First-principles data

Q: What does Meep, on r²SCAN with the gap of HSE06 give for SrBi₄Ta₂O₁₁Te in Pmc2₁, orthorhombic (gap: HSE06, wavelength: 248, period: 100, width: 30, height: 180)?
A: The wire-grid extinction ratio at 248 nm is 61.4 dB and the wire-grid transmittance at 248 nm is 34 %.

Task: estimate the DFT-r2SCAN result for PrZnSbO in P4/nmm, tetragonal (remark: 4f levels left out).
Answer: energy above hull 0.0 meV/atom, density 6.75 g/cm³ and formation energy with spin-orbit coupling -1.824 eV/atom

Q: What does optB88-vdW give for cubic perovskite RbBiO3 in Pm-3m?
A: The magnetic moment is 0.00 μB per atom.

Task: estimate the DFT-r2SCAN result for CaGe₃ in I4/mmm, tetragonal.
Answer: states at the Fermi level per eV per atom of its element (Ca 3d) 0.22, states at the Fermi level per eV per atom of its element (Ge 4s) 0.062 and states at the Fermi level per eV per atom of its element (Ge 4p) 0.34

Task: estimate the DFT-r2SCAN result for the (101̄0) facet of Li₉Al₄Sn₅ in P3̄m1, trigonal (outermost layer Li₃AlSn₂, subsurface Li₃Al₂Sn).
Answer: work function 3.51 eV

Q: What does r²SCAN+rVV10 shifted to the HSE06 gap give for CsRb₂Br₃ in Immm, orthorhombic?
A: The refractive index at long wavelengths is 1.61, the electronic permittivity is 2.59, the refractive index at 589 nm is 1.63, the birefringence at long wavelengths is 0.001, the birefringence at 589 nm is 0.002 and the Abbe number is 38.

Task: estimate the DFT-r2SCAN result for interstitial Ga (Gaᵢ) diffusion in Ge (diamond-cubic, q = +1).
Answer: migration barrier (in all three dimensions) 1.13 eV

Q: What does DFT-PBEsol give for B₅P₂As₂Sb in Imm2, orthorhombic (remark: without LO-TO splitting)?
A: The highest zone-center phonon is 766 cm⁻¹.

Q: What does DFT-HSE06 give for ordered AlAs₀.₄Sb₀.₆ in Cm, monoclinic?
A: The formation energy is -0.40 eV per atom.

Task: estimate the r²SCAN+SOC result for LiB₆C in Amm2, orthorhombic.
Answer: undoped Seebeck coefficient with scattering by density of states (900 K) -808 μV/K

Task: estimate the DFT-r2SCAN result for Ca₂Ir₃CuSn₄ in P4̄m2, tetragonal.
Answer: density 9.23 g/cm³

Q: What does r²SCAN with HSE06 band edges give for the N self-interstitial (Nᵢ) in Be₂PN₃ in Cmc2₁, orthorhombic?
A: The unpaired electrons (charge +2) is 1, the unpaired electrons (charge +1) is 0.00, the unpaired electrons (charge 0) is 1, the unpaired electrons (charge -1) is 0.00 and the unpaired electrons (charge -3) is 0.00.

Task: estimate the r²SCAN+SOC result for holes in In7AlAs8 in F-43m (remark: The undoped crystal's own electrons and holes change the coefficient by 10 μV/K or more up to 10¹⁸ per cm³ at 600 K and up to 10¹⁹ at 900 K, and the second set's often at heavier doping and lower temperature too. Those values, of which some even have their sign reversed, hang on the gap, and on giving electrons and holes the same relaxation time. r2SCAN usually makes a gap too narrow. HSE06 gives these bands a gap of 0.63 eV).
Answer: highest power factor over relaxation time (300 K) 8.1 ×10¹⁰ W/(m K² s), highest power factor over relaxation time (600 K) 27 ×10¹⁰ W/(m K² s) and highest power factor over relaxation time (900 K) 47 ×10¹⁰ W/(m K² s)

Task: estimate the HSE06+D3 result for C₁₄H₁₂N₂O₄ in P1̄, triclinic (+1.6% (001) biaxial strain, out-of-plane dimension fixed).
Answer: theoretical band gap 4.15 eV

Q: What does r²SCAN+rVV10 give for AgMgGaSe3 in C2221?
A: The bulk modulus is 56 GPa.

Task: estimate the DFT-r2SCAN result for Sc2RhGa2 in C2/m.
Answer: nearest neighbours (Rh–Ga) 2.44 Å, nearest neighbours (Ga–Ga) 2.55 Å, nearest neighbours (Sc–Rh) 2.81 Å and nearest neighbours (Sc–Ga) 2.83 Å

Q: What does DFT-r2SCAN give for Ta11Al4 in P2/m?
A: The formation energy is -0.22 eV per atom.

Q: What does DFT-r2SCAN give for Hf₅Ti₂In₅ in C2/m, monoclinic?
A: The electrons outside the atoms per formula unit is 0.28.

Task: estimate the r²SCAN+U result for ordered In₀.₅Ga₀.₅CrO₃ in R3, rhombohedral.
Answer: energy above hull 45 meV/atom and density 6.14 g/cm³

Task: estimate the r²SCAN and r²SCAN+rVV10 result for KNiPS₄ in P4₂/mnm, tetragonal.
Answer: static dielectric constant 5.7

Task: estimate the r²SCAN+rVV10 result for Rb8As2Se in Immm.
Answer: density 3.60 g/cm³

Task: estimate the DFT-r2SCAN result for NbMn₂ Laves phase.
Answer: volume 14.7 Å³ per atom

Q: What does r²SCAN+SOC give for Zr₈Bi in I4/mmm, tetragonal?
A: The density of states within about 0.2 eV of the Fermi level is 1.072 states/eV per atom.

Task: estimate the DFT-r2SCAN result for NiCu2Al3 in P4/mmm.
Answer: interband ε2 (3 eV) 13 and interband ε2 (5 eV) 8.6